Computed values

GGA-PBEsol run on rhombohedral SrPbF6 (strontium hexafluoroplumbate) (space group R-3) finished: unit cell volume (hexagonal axes) = 325.0 Å³, number of atoms in the cell = 24